DFT results

Q: What does r²SCAN+rVV10 give for hexagonal Cr₂AlC (101̄0) on top of rhombohedral BaTiO₃ (112̄0)?
A: The shortest nearest-neighbour distance across the interface is 1.82 Å and the dipole potential step across the interface is 0.779 eV.

Q: What does DFT-r2SCAN give for tetragonal Ti₄CoSn (P4/mcc)?
A: The magnitude of e²qQ/h at the Co site is 18.3 MHz, the highest pure quadrupole resonance frequency of cobalt is 3.92 MHz, the EFG tensor eigenvalue Vzz for Sn is 14.1 ×10²¹ V/m² and the EFG asymmetry (Sn) is 0.00.

Q: What does DFT-HSE06 give for monoclinic LiPbVO₄ (P2₁/m)?
A: The calculated bandgap energy is 4.35 eV.

Q: What does PBEsol + SOC give for tetragonal SrPt₃P (P4/nmm)?
A: The electron-phonon resistivity at 300 K is 92.0 μΩ·cm.